{"formula": "rhombohedral NaInS2", "sg": "R-3m, no. 166", "xc": "HSE", "cell volume (hexagonal axes) [Å³]": 251.6, "number of formula units Z": 3}
{"formula": "Nb3Al", "sg": "P42/n", "xc": "r²SCAN", "volume of the unit cell (32 atoms) [Å³]": 571.8, "volume per atom [Å³]": 17.87}
{"formula": "orthorhombic WVC2", "sg": "Amm2, no. 38", "xc": "GGA-PBEsol", "volume of the conventional unit cell [Å³]": 155.0, "number of formula units Z": 4}
{"formula": "cubic cobalt chromite", "sg": "F-43m, no. 216", "xc": "rigid-ion Morse (force field)", "unit-cell volume (Z = 8) [Å³]": 589.6}
{"formula": "B1 lead sulfide", "xc": "DFT-LDA", "cell volume V [Å³]": 201.7, "number of formula units Z": 4}
{"formula": "monoclinic cobalt trifluoride", "sg": "C2/c, no. 15", "xc": "r²SCAN", "conventional cell volume (Z = 4) [Å³]": 192.0}
{"formula": "monoclinic CeYCo4Si4", "sg": "C2/m, no. 12", "xc": "PET-OMat-S (machine-learned potential)", "unit-cell volume (20 atoms) [Å³]": 298.0}
{"formula": "tetragonal Nb2Bi2O", "sg": "I4/mmm, no. 139", "xc": "r2SCAN+rVV10", "cell volume V (10 atoms) [Å³]": 235.2}